First-principles data

1. rhombohedral Bi2Po2Te (R-3m): optB86b-vdW unit cell volume (hexagonal axes, 15 atoms) 585.3 Å³
2. La2InGaO6 (P21/c): HSE unit cell volume 258.4 Å³, number of atoms in the cell 20, volume per atom 12.92 Å³